First-principles data

formula, space group, system, method, remark, result
SrB2S4, #14, Sr vacancy (V_Sr), r2SCAN with HSE06 band edges, -, "spectral width of the emission at T = 300 K (e⁻ capture, initial q = -1) 0.41 eV"
Ge1 S1 Se1, "P21/c, No. 14", dysprosium-for-germanium substitution, r2SCAN+rVV10 with HSE06 band edges, -, "spectral width of the emission at T = 300 K (e⁻ capture, initial q = 0) 0.49 eV"
Be2Te7Cl6, #58, "S dopant on a Cl site (S_Cl), 8h site at (0.14, 0.15, 0.15)", r2SCAN+rVV10 with HSE06 band edges, -, "spectral width of the emission at T = 300 K (e⁻ capture, initial q = 0) 0.39 eV"
Ca3ZrSi2O9, P21/c, "P on Si's site, site 4e at 0.4 0.14 0.81", r2SCAN with HSE06 band edges, further charges may be stable, luminescence band width at 300 K for capture of a hole by the defect with charge 0 0.73 eV